Calculated properties

DFT (r2SCAN) gives TbRuGa3 in Pm-3m a unit cell volume of 260.9 Å³, a number of atoms in the cell of 15 and a volume per atom of 17.39 Å³.
hybrid DFT (HSE06) gives tetragonal CaMgAg₄Au in I4̄m2 a unit cell volume (14 atoms) of 281.8 Å³ and a volume per atom of 20.13 Å³.
SevenNet-0 (machine-learned potential) predicts that monoclinic LiAuP₂ in C2/m has a unit cell volume of 164.8 Å³ and a number of atoms in the cell of 8.
r²SCAN+SOC gives tetragonal Nb₈Tl in I4/mmm a unit cell volume (18 atoms) of 333.8 Å³.
DFT (r2SCAN) gives Cs3MnH5 in I4/mcm a unit cell volume of 872.3 Å³, a number of atoms in the cell of 36 and a volume per atom of 24.23 Å³.
DFT (PBEsol) predicts that tetragonal Cs₄SnPb₃Br₁₂ in I4/m has a unit cell volume (Z = 2) of 1555 Å³.
r²SCAN-L predicts that tetragonal Ir₂CoAl₃ in P4/mmm has a unit cell volume (Z = 1) of 77.40 Å³.
r²SCAN+rVV10 predicts that K4Br3Cl in Pm-3m has a unit cell volume of 271.1 Å³ and a number of atoms in the cell of 8.